Simulation summary

[r2SCAN] Y2Ni16Ga (#160) (remark: metallic, and in good metals electrons carry most of the heat): Pugh's ductility index (B/G) = 2.13, longitudinal wave speed c_L = 5.74 km s⁻¹, shear-wave speed c_s = 3.08 km s⁻¹, average speed of sound = 3.44 km s⁻¹, T_D = 443 K, amorphous limit of the lattice thermal conductivity = 1.2 W/(m·K)
[r2SCAN] Zr3Cu5 (P4/mmm) (remark: metallic, and in good metals electrons carry most of the heat): Pugh's ductility index (B/G) = 3.11, longitudinal wave speed c_L = 4.95 km s⁻¹, shear-wave speed c_s = 2.35 km s⁻¹, average speed of sound = 2.64 km s⁻¹, T_D = 314 K, amorphous limit of the lattice thermal conductivity = 0.85 W/(m·K)
[r2SCAN+rVV10] defect chalcopyrite mercury selenogallate (#82): Pugh's ductility index (B/G) = 1.92, longitudinal wave speed c_L = 3.39 km s⁻¹, shear-wave speed c_s = 1.88 km s⁻¹, average speed of sound = 2.09 km s⁻¹, T_D = 212 K, amorphous limit of the lattice thermal conductivity = 0.46 W/(m·K)
[r2SCAN] NbCu3 (#59) (remark: metallic, and in good metals electrons carry most of the heat): Pugh's ductility index (B/G) = 3.00, longitudinal wave speed c_L = 5.38 km s⁻¹, shear-wave speed c_s = 2.58 km s⁻¹, average speed of sound = 2.91 km s⁻¹, T_D = 367 K, amorphous limit of the lattice thermal conductivity = 1.1 W/(m·K)
[r2SCAN] Sc4CoZn (#216) (remark: metallic, and in good metals electrons carry most of the heat): Pugh's ductility index (B/G) = 2.75, longitudinal wave speed c_L = 5.06 km s⁻¹, shear-wave speed c_s = 2.50 km s⁻¹, average speed of sound = 2.81 km s⁻¹, T_D = 311 K, amorphous limit of the lattice thermal conductivity = 0.78 W/(m·K)
[r2SCAN] Y2TaRu3 (#65) (remark: metallic, and in good metals electrons carry most of the heat): Pugh's ductility index (B/G) = 2.14, longitudinal wave speed c_L = 5.03 km s⁻¹, shear-wave speed c_s = 2.69 km s⁻¹, average speed of sound = 3.01 km s⁻¹, T_D = 341 K, amorphous limit of the lattice thermal conductivity = 0.84 W/(m·K)
[r2SCAN] Hf6Fe16Si7 (#225) (remark: metallic, and in good metals electrons carry most of the heat): Pugh's ductility index (B/G) = 2.30, longitudinal wave speed c_L = 5.21 km s⁻¹, shear-wave speed c_s = 2.73 km s⁻¹, average speed of sound = 3.05 km s⁻¹, T_D = 384 K, amorphous limit of the lattice thermal conductivity = 1.1 W/(m·K)
[r2SCAN] La(BF4)3 (P63/m): Pugh's ductility index (B/G) = 2.02, longitudinal wave speed c_L = 3.29 km s⁻¹, shear-wave speed c_s = 1.80 km s⁻¹, average speed of sound = 2.01 km s⁻¹, T_D = 252 K, amorphous limit of the lattice thermal conductivity = 0.68 W/(m·K)